First-principles data

Compound	Space group	Case	Theory	Remark	Enthalpy of solution at saturation [eV]	Solute misfit volume [Å³ per solute atom]	μ_solute [μ_B]
ScSbSe	P4/nmm	dilute Mn impurity	DFT (r2SCAN)	it replaces Sc	0.37	-0.1	4.3